First-principles data

DFT-r2SCAN run on SnPb4HgSe6 (C2) (remark: doubtful: the cell and its end members may not have kept one structure) finished: mixing energy relative to Sn5HgSe6 and Pb5HgSe6 in the C2/m structure = 0.286 meV atom⁻¹